zinc-blende CdS (space group F-43m) by r²SCAN+rVV10, averaged at 300 K => mean hole mass 0.86 mₑ; vs experimental value: CdS (phase not stated): hole mass = 0.8 m_e (weighted average)